Calculations on Zr8Fe2InGa5 in I4/mmm with r²SCAN yield a unit cell volume of 588.8 Å³, a number of atoms in the cell of 32 and a volume per atom of 18.40 Å³.